Computed values

crystal, space group, method, remark, result
Ga2TeSe, P3m1, MACE-MPA-0+D3(BJ) (machine-learned potential), -, volume of the conventional unit cell 214.9 Å³; number of atoms in the cell 8
orthorhombic RhCu2, "Immm, no. 71", MS1, -, volume of the conventional unit cell 73.32 Å³; number of formula units Z 2
tetragonal Ba3HfO5, "I4/mcm, no. 140", DFT-LDA, doubtful, volume of the conventional unit cell 625.7 Å³; number of atoms in the cell 36
monoclinic CuMgAlTe3, "P2_1, no. 4", r²SCAN+rVV10, -, volume of the conventional unit cell (24 atoms) 697.2 Å³
CaF2-type CoSi2, -, PET-MAD-S 1.6 (machine-learned potential), -, volume of the conventional unit cell 149.7 Å³; number of atoms in the cell 12
AgSbTe, C2/m, r²SCANh, -, volume of the conventional unit cell 358.2 Å³; number of atoms in the cell 12
Li2Be2SiS, P4mm, DFT-LDA, -, volume of the conventional unit cell 78.17 Å³; number of formula units Z 1
CdI2-type MnI2, -, r²SCAN+U+rVV10, -, volume of the conventional unit cell (Z = 1) 101.8 Å³
cubic ZrSi, "Fm-3m, no. 225", SCAN, -, volume of the conventional unit cell (Z = 4) 156.5 Å³
orthorhombic W2MoSi6, "C222, no. 21", PET-OMat-S+D3(BJ) (machine-learned potential), -, volume of the conventional unit cell 236.6 Å³; number of formula units Z 2
WTeO6, P4/mmm, DFT (PBEsol), -, volume of the conventional unit cell 109.5 Å³; number of atoms in the cell 8
MgCd2SSe2, P3m1, PET-OMat-S (machine-learned potential), -, volume of the conventional unit cell (Z = 1) 130.9 Å³
tetragonal Pb2MgS3, "I4/mmm, no. 139", DFT (PBEsol), -, volume of the conventional unit cell (12 atoms) 281.9 Å³
V7W2Mo2, C2/m, DFT (r2SCAN), -, volume of the conventional unit cell 310.5 Å³; number of atoms in the cell 22
Sr2FeGa3, P63/mmc, DFT (r2SCAN), -, volume of the conventional unit cell (Z = 2) 270.6 Å³
cubic PtSi, "Pm-3m, no. 221", DFT (PBE), -, volume of the conventional unit cell (2 atoms) 29.09 Å³
tetragonal CoCuAl, "I4mm, no. 107", DFT (PBE), -, volume of the conventional unit cell 71.90 Å³; number of formula units Z 2
monoclinic TiRu3B2, "Pm, no. 6", DFT (r2SCAN), -, volume of the conventional unit cell 478.8 Å³; number of atoms in the cell 42
tetragonal LaAlO3, "I4/mcm, no. 140", DFT (PBE), -, volume of the conventional unit cell (20 atoms) 223.5 Å³
alpha-RbN3, I4/mcm, optPBE-vdW, -, volume of the conventional unit cell 303.8 Å³; number of atoms in the cell 16
cubic Sr2ZrTiO6, "Fm-3m, no. 225", PBE+U, -, volume of the conventional unit cell 538.5 Å³; number of formula units Z 4
tetragonal ZrGeO4, "I4_1/amd, no. 141", DFT (PBEsol), -, volume of the conventional unit cell 282.9 Å³; number of atoms in the cell 24
rhombohedral CsLuCd3Te5, "R3m, no. 160", DFT (r2SCAN), -, "volume of the conventional unit cell (hexagonal axes, 30 atoms) 1106 Å³"
InP, -, DFT (PBE), -, volume of the conventional unit cell 211.4 Å³; number of atoms in the cell 8
rhombohedral PbSnTe2, "R-3m, no. 166", DFT (PBEsol), -, "volume of the conventional unit cell (hexagonal axes, 12 atoms) 387.2 Å³"
cubic PdAuSn, "F-43m, no. 216", hybrid DFT (HSE06), -, volume of the conventional unit cell (Z = 4) 251.2 Å³; volume per atom 20.93 Å³
NH4CdCl3-type RbSnI3, -, r²SCAN+rVV10, -, volume of the conventional unit cell 860.0 Å³; number of atoms in the cell 20
rhombohedral In3AlAs4, "R3m, no. 160", DFT (PBEsol), -, volume of the conventional unit cell (hexagonal axes) 654.8 Å³; number of formula units Z 3
rhombohedral MoAg, "R-3m, no. 166", N12, -, volume of the conventional unit cell (hexagonal axes) 96.76 Å³; number of formula units Z 3
orthorhombic VRhAs, "Pnma, no. 62", DFT (r2SCAN), -, volume of the conventional unit cell (12 atoms) 176.3 Å³; volume per atom 14.69 Å³
orthorhombic LiBaSb, "Pnma, no. 62", DFT (r2SCAN), -, volume of the conventional unit cell (Z = 4) 372.4 Å³; volume per atom 31.03 Å³
tetragonal LiNaSO4, "I-4, no. 82", PBEsol+D3(BJ), -, volume of the conventional unit cell 184.5 Å³; number of formula units Z 2